Calculated properties

Formula & Symmetry & Method & Calculated smallest direct gap from G0W0 with spin-orbit coupling [eV] & Calculated energy of the minimum direct gap above E$_{g}$ in G₀W₀ with SO coupling [eV] \\
\hline
cubic PbF$_{2}$ & - & G₀W₀@r²SCAN (with r²SCAN's spin-orbit coupling added) & 6.88 & 0.15 \\
Bi$_{2}$O$_{2}$(SO$_{3}$) & #1 & G₀W₀@r²SCAN (with r²SCAN's spin-orbit coupling added) & 3.82 & 0.67 \\
SrMgBeAl$_{2}$N$_{4}$ & #10 & G₀W₀@r²SCAN (with r²SCAN's spin-orbit coupling added) & 4.61 & 0.09 \\
UO$_{3}$ & #62 & G₀W₀@r²SCAN (with r²SCAN's spin-orbit coupling added) & 3.45 & 0.00 \\